DFT results

Crystal & Symmetry & Method & Average atomic basin volume of barium from Bader analysis [Å^3] & Average atomic basin volume of platinum from Bader analysis [Å^3] & Average atomic basin volume of indium from Bader analysis [Å^3] & Average atomic basin volume of bismuth from Bader analysis [Å^3] \\
\hline
Ba₂Pt₄InBi₃ & No. 115 & r2SCAN+rVV10 & 26.3 & 26.7 & 20.9 & 24.9 \\